Simulation summary

Calculations on LaMgAu4In2 (R-3m) with r2SCAN meta-GGA yield a ρλ along the worst axis of 24.8 ×10⁻¹⁶ Ω m².

Calculations on Ni2Ca5Sb (I4/mcm) with r2SCAN meta-GGA yield a ρλ along the worst axis of 84.6 ×10⁻¹⁶ Ω m².

With r2SCAN meta-GGA, we obtain for Co5Fe3 (Amm2) a ρλ along the worst axis of 8.48 ×10⁻¹⁶ Ω m² and a current spin polarisation P of 69 %.

Calculations on Ni6Y2SiB (R-3m) with r2SCAN meta-GGA yield a ρλ along the worst axis of 22.5 ×10⁻¹⁶ Ω m².

With r2SCAN meta-GGA, we obtain for Au2CuLa3 (Cmmm) a ρλ along the worst axis of 14.3 ×10⁻¹⁶ Ω m².

With r2SCAN meta-GGA, we obtain for CoCr3Hf2 (C2/m) a ρλ along the worst axis of 20.2 ×10⁻¹⁶ Ω m² and a current spin polarisation P of 46 %.

With r2SCAN meta-GGA, we obtain for SnNi8Sc3 (P3m1) a ρλ along the worst axis of 31.8 ×10⁻¹⁶ Ω m².

Calculations on Pt3Pd3Fe2 (Pmmm) with r2SCAN meta-GGA yield a ρλ along the worst axis of 11.6 ×10⁻¹⁶ Ω m² and a current spin polarisation P of 51 %.